Formula  Symmetry  Theory  Result
C<sub>3</sub>Si<sub>2</sub>  I4<sub>1</sub>/amd, tetragonal  DFT (PBEsol)  cell volume V (20 atoms) 185.0 Å³
Pt<sub>3</sub>S<sub>2</sub>Se<sub>4</sub>  Cm, monoclinic  DFT-LDA  cell volume 329.0 Å³; number of formula units Z 2
Ir<sub>2</sub>AuZn<sub>3</sub>  P4/mmm, tetragonal  optB88-vdW  unit cell volume 86.00 Å³; number of atoms in the cell 6; volume per atom 14.33 Å³
Pb<sub>2</sub>MgH<sub>6</sub>  I4/mmm, tetragonal  DFT-LDA  unit cell volume 205.9 Å³; number of formula units Z 2
Zr<sub>3</sub>Cu<sub>3</sub>SiGe<sub>2</sub>  P-62m, hexagonal  DFT (PBEsol)  cell volume V (Z = 1) 140.5 Å³
NiGaSb  F-43m, cubic  r2SCAN meta-GGA  volume of the conventional unit cell 211.7 Å³; number of formula units Z 4
LiPdGa2  Fm-3m  DFT (PBEsol)  unit cell volume 225.3 Å³; number of atoms in the cell 16
α-gallium germanium telluride  -  r2SCAN+rVV10  unit cell volume (hexagonal axes) 498.2 Å³; number of formula units Z 6
Sr<sub>3</sub>Ta<sub>2</sub>O<sub>8</sub>  R-3m, rhombohedral  DFT (PBEsol)  cell volume (hexagonal axes) 607.4 Å³; number of atoms in the cell 39
ScNiAl<sub>4</sub>  P2<sub>1</sub>/m, monoclinic  MACE-MPA-0 (machine-learned potential)  volume of the conventional unit cell 195.1 Å³; number of atoms in the cell 12
Pb2VO2(SeO3)2Cl  P21  r2SCAN0  unit-cell volume 440.7 Å³; number of atoms in the cell 28
RhPt<sub>3</sub>B<sub>2</sub>  Pm, monoclinic  r2SCAN meta-GGA  cell volume V (Z = 1) 76.50 Å³; volume per atom 12.75 Å³
Er<sub>3</sub>NiB<sub>5</sub>P<sub>2</sub>  Cmcm, orthorhombic  DFT (PBE)  volume of the unit cell (Z = 4) 565.4 Å³
In2AlGaSe6  P1  PET-OMat-S (machine-learned potential)  unit-cell volume 288.0 Å³; number of formula units Z 1
Ga<sub>2</sub>AlP<sub>3</sub>  Imm2, orthorhombic  GFN1-xTB (tight binding)  cell volume V (12 atoms) 265.2 Å³
tantalum pentoxide  Cmmm, orthorhombic  DFT (PBE)  conventional cell volume 197.8 Å³; number of atoms in the cell 14